Calculated properties

DFT-r2SCAN predicts that cubic TiRe₂Al in Fm3̄m, cubic has a theoretical density of 12.76 g/cm3, an energy relative to competing phases of 246 meV atom⁻¹, a cohesive energy (E_coh) of 6.05 eV atom⁻¹ and an electronic DOS g(EF) of 1.18 per eV per atom.
DFT-r2SCAN gives rhombohedral Fe₆TeO₁₂ in R3̄, rhombohedral a theoretical density of 5.57 g/cm3, an energy relative to competing phases of 61 meV atom⁻¹ and a cohesive energy (E_coh) of 4.89 eV atom⁻¹.
DFT-r2SCAN predicts that orthorhombic LaCoAl₃ in Pnma, orthorhombic has a theoretical density of 4.99 g/cm3.
DFT-r2SCAN predicts that La2FeRhSi2 in P-4m2 has a theoretical density of 6.48 g/cm3.
r2SCAN+rVV10 gives monoclinic CuSnOF₇ in C2/m, monoclinic a theoretical density of 3.98 g/cm3, an energy relative to competing phases of 35 meV atom⁻¹, a cohesive energy (E_coh) of 3.65 eV atom⁻¹ and an electronic DOS g(EF) of 0.57 per eV per atom.
DFT-r2SCAN gives tetragonal Ba₂Pd₄In₃Sn in P4̄m2, tetragonal a theoretical density of 7.83 g/cm3.
DFT-r2SCAN gives Ca3ScAlSb4 in P21 a theoretical density of 4.17 g/cm3, an energy relative to competing phases of 124 meV atom⁻¹ and a cohesive energy (E_coh) of 3.59 eV atom⁻¹.
DFT-r2SCAN gives tetragonal ordered Hf₀.₈Ti₀.₂C in I4/m, tetragonal a theoretical density of 11.31 g/cm3, an energy relative to competing phases of 34 meV atom⁻¹, a cohesive energy (E_coh) of 7.85 eV atom⁻¹ and an electronic DOS g(EF) of 0.12 per eV per atom.
DFT-r2SCAN predicts that Sc2Mg2Ti in I4/mmm has a theoretical density of 2.78 g/cm3, an energy relative to competing phases of 14 meV atom⁻¹, a cohesive energy (E_coh) of 3.25 eV atom⁻¹ and an electronic DOS g(EF) of 0.49 per eV per atom.
DFT-r2SCAN gives Sr8O in Fm-3m a theoretical density of 2.82 g/cm3, a cohesive energy (E_coh) of 2.46 eV atom⁻¹ and an electronic DOS g(EF) of 0.59 per eV per atom.
DFT-r2SCAN predicts that C14 TaCo2 in P63/mmc has a theoretical density of 12.89 g/cm3, a cohesive energy (E_coh) of 5.90 eV atom⁻¹ and an electronic DOS g(EF) of 1.11 per eV per atom. Measurements on TaCo2 (α, MgZn2 type, P63/mmc) find a density of 12.73 g/cm³ (X-ray density, X-ray diffraction).
DFT-r2SCAN predicts that Ni4CuAl3 in P4/mmm has a theoretical density of 6.851 g/cm3, a mean nearest-neighbour distance of 2.457 Å, a cell length a of 3.987 Å, a c lattice constant of 5.782 Å and a ⟨d⟩ from the Cu site to its 12 NNs of 2.588 Å.
DFT-r2SCAN gives tetragonal Ti₃PtO in I4/mcm, tetragonal a theoretical density of 8.67 g/cm3, a K of 192 GPa, a P-wave velocity VP of 5.48 km/s, a transverse sound velocity of 2.40 km/s, an average acoustic velocity of 2.71 km/s and a Debye temperature of 338 K.
DFT-r2SCAN gives Sc2AlNbO7 in C2/m (C2/m order with 0% unlike pairs) a theoretical density of 3.658 g/cm3, a mean nearest-neighbour distance of 1.852 Å, a cell length a of 10.99 Å, a length of lattice vector b of 8.721 Å, a c lattice constant of 6.678 Å and a conventional unit cell angle β of 114.2 degrees.
DFT-PBEsol gives monoclinic Zr₃NbPd₈ in C2/m, monoclinic a theoretical density of 10.25 g/cm3, a mean nearest-neighbour distance of 2.754 Å, a length of lattice vector b of 8.541 Å, a c lattice constant of 4.802 Å, a conventional unit cell angle β of 116.3 degrees and a ⟨d⟩ from the Zr site to its 12 NNs of 2.904 Å.
r2SCAN+rVV10 gives trigonal In₃BN₃Sb in P3m1, trigonal a theoretical density of 6.513 g/cm3, a mean nearest-neighbour distance of 2.018 Å, a cell length a of 3.236 Å, a c lattice constant of 14.59 Å and a ⟨d⟩ from the B site to its 4 NNs of 1.820 Å.
r2SCAN+rVV10 predicts that tetragonal BaHI (barium hydride iodide) in P4/nmm, tetragonal has a theoretical density of 5.16 g/cm3, an energy relative to competing phases of -51 meV atom⁻¹ and a cohesive energy (E_coh) of 3.47 eV atom⁻¹. Measurements on it find a density of 4.8 g/cm³ (PbClF type, 298 K).
DFT-r2SCAN predicts that tetragonal Pt₄Ni₃PdAu₄In₄ in I4mm, tetragonal has a theoretical density of 14.99 g/cm3, a mean nearest-neighbour distance of 2.700 Å, a cell length a of 6.041 Å, a c lattice constant of 14.02 Å and a ⟨d⟩ from the In site to its 12 NNs of 2.840 Å.
r2SCAN+rVV10 gives tetragonal Pt₂Se in P4₂/nnm, tetragonal (non-spin-polarized) a theoretical density of 13.37 g/cm3, a cohesive energy (E_coh) of 4.94 eV atom⁻¹ and an electronic DOS g(EF) of 0.395 per eV per atom.
r2SCAN+rVV10 predicts that glassy Ge₂₈Sb₃₉Se₃₃ (at.%) (remark: a learned potential made the glass) has a density (d) of 5.426 g/cm3, a Young's modulus of elasticity of 33.008 GPa, an average atomic coordination of 3.077, an average bond length of 2.645 Å and an energy of formation from the elements of -0.018 eV atom⁻¹.
DFT-r2SCAN gives trigonal K₂PtC₂ in P3̄m1, trigonal a theoretical density of 4.17 g/cm3, an energy relative to competing phases of -56 meV atom⁻¹ and a cohesive energy (E_coh) of 4.70 eV atom⁻¹.
DFT-r2SCAN gives orthorhombic BaSrY₂S₅ in Pbam, orthorhombic a theoretical density of 3.86 g/cm3, an energy relative to competing phases of 53 meV atom⁻¹ and a cohesive energy (E_coh) of 5.41 eV atom⁻¹.
r2SCAN+rVV10 predicts that tetragonal GeS₂ (germanium disulfide) in P4₂/nmc, tetragonal has a theoretical density of 3.42 g/cm3 and a cohesive energy (E_coh) of 3.78 eV atom⁻¹. Measurements on GeS2 (orthorhombic, Fdd2) find a density of 3.01 g/cm³ (298 K). Measurements on GeS2 (phase not stated) find a cohesive energy of 3.63 eV per atom (heats of formation).
r2SCAN+U+rVV10 gives rhombohedral TiGeO₃ in R3̄, rhombohedral a theoretical density of 4.05 g/cm3 and an energy relative to competing phases of 119 meV atom⁻¹.
DFT-r2SCAN predicts that hexagonal Mn₃VS₈ in P6₃mc, hexagonal has a theoretical density of 3.62 g/cm3.
DFT-r2SCAN predicts that monoclinic Ba₂SiTe₄ in P2₁/m, monoclinic has a theoretical density of 5.05 g/cm3, an energy relative to competing phases of -4 meV atom⁻¹ and a cohesive energy (E_coh) of 3.83 eV atom⁻¹. Experiment gives it a density of 5.2 g/cm³ (monoclinic, calculated from lattice parameters, X-ray).
r2SCAN+rVV10 gives In in P4/mmm a theoretical density of 6.95 g/cm3, an energy relative to competing phases of 33 meV atom⁻¹, a cohesive energy (E_coh) of 2.61 eV atom⁻¹ and an electronic DOS g(EF) of 0.41 per eV per atom. Measurements on In (face-centred tetragonal, I4/mmm) find a density of 7.31 g/cm³ (293 K). Measurements on In (tetragonal, I4/mmm) find a cohesive energy of 2.52 eV per atom.
r2SCAN+rVV10 predicts that SrSn3Se4 in Pm has a theoretical density of 5.66 g/cm3, an energy relative to competing phases of 31 meV atom⁻¹ and a cohesive energy (E_coh) of 3.80 eV atom⁻¹.
DFT-r2SCAN gives cubic CoNiAl₂ in Fm3̄m, cubic a theoretical density of 6.086 g/cm3, a mean nearest-neighbour distance of 2.477 Å, a cell length a of 5.721 Å and a ⟨d⟩ from the Co site to its 8 NNs of 2.477 Å.
DFT-r2SCAN predicts that triclinic Sr₄ZrN₄ in P1̄, triclinic has a theoretical density of 4.65 g/cm3, an energy relative to competing phases of -50 meV atom⁻¹ and a cohesive energy (E_coh) of 4.69 eV atom⁻¹.
r2SCAN+rVV10 gives glassy (SnO₂)₀.₇₇₂(Ga₂O₃)₀.₀₈₇(MgO)₀.₁₄₁ (remark: a learned potential made the glass) a mass per unit volume of 6.08 g/cm3.
DFT-r2SCAN predicts that Zr5TiN2 in P2/m has a theoretical density of 6.31 g/cm3, an energy relative to competing phases of 51 meV atom⁻¹, a cohesive energy (E_coh) of 6.34 eV atom⁻¹ and an electronic DOS g(EF) of 0.54 per eV per atom.